First-principles data

tetragonal Sr2MnAsO6 (#87); r2SCAN+U; saturation magnetization: 0.41 T
monoclinic MgPu2I6 (#12); r2SCAN+rVV10; saturation magnetization: 0.41 T
YbWF6 (P-1); r2SCAN+U; saturation magnetization: 0.17 T; P(EF): 100 %
hexagonal Eu2Sn (#194); r2SCAN; saturation magnetization: 1.69 T; P(EF): 86 %